DFT results

Within PBEsol, TiCo4Cu3 in I4/mmm is found to have a lowest zone-center optical phonon frequency (negative if imaginary) of 143.7 cm⁻¹.